Q: What does r²SCAN+rVV10 give for MgCl2(0001) (P-3m1) covered by LiRhO2(0001) (R-3m)?
A: The work of interfacial separation is 0.272 J/m2, the shortest film–substrate distance is 2.55 angstrom and the dipole-induced potential shift at the interface is 0.182 eV.

Q: What does r²SCAN give for Be5Ir6Si in Immm, orthorhombic?
A: The formation enthalpy is -0.68 eV per atom.